{"compound": "niobium sulfide NbS", "space_group": "#187", "system": "+0.75% uniaxial strain parallel to [1-100]", "method": "PBEsol+DMFT", "Sommerfeld constant [mJ/(mol K²)]": 3.726}
{"compound": "platinum molybdenum oxide PtMoO4", "space_group": "#13", "system": "constrained to the NiMoO4 lattice", "method": "PBEsol+DMFT", "Sommerfeld constant [mJ/(mol K²)]": 2.424}
{"compound": "VW2C2N", "space_group": "#38", "method": "PBEsol+DMFT", "Sommerfeld constant [mJ/(mol K²)]": 1.872}
{"compound": "NiPtTe10", "space_group": "C2/m", "system": "-2% biaxial strain in the (001) plane", "method": "PBEsol+DMFT", "Sommerfeld constant [mJ/(mol K²)]": 13.62}
{"compound": "yttrium copper oxide Y2Cu2O5", "space_group": "#12", "method": "PBEsol+DMFT", "Sommerfeld constant [mJ/(mol K²)]": 35.937}
{"compound": "Co4Pd3Ni3 intermetallic", "space_group": "#156", "system": "+1% uniaxial strain parallel to [11-20]", "method": "PBEsol+DMFT", "Sommerfeld constant [mJ/(mol K²)]": 227.6}
{"compound": "Co2PtCu4 intermetallic", "space_group": "#44", "method": "PBEsol+DMFT", "Sommerfeld constant [mJ/(mol K²)]": 107.38}
{"compound": "Heusler NbCo2Ga", "method": "PBEsol+DMFT", "Sommerfeld constant [mJ/(mol K²)]": 26.336}
{"compound": "SrCoNi4 intermetallic", "space_group": "#187", "method": "PBEsol+DMFT", "Sommerfeld constant [mJ/(mol K²)]": 104.22}
{"compound": "CoCu8 intermetallic", "space_group": "#139", "method": "PBEsol+DMFT", "Sommerfeld constant [mJ/(mol K²)]": 47.691}
{"compound": "Ni3CoPt4 intermetallic", "space_group": "#12", "method": "PBEsol+DMFT", "Sommerfeld constant [mJ/(mol K²)]": 68.240}
{"compound": "manganese cobalt sulfide MnCoS2", "space_group": "#115", "system": "sheet, thickness of 2 layers", "method": "PBEsol+DMFT", "Sommerfeld constant [mJ/(mol K²)]": 12.372}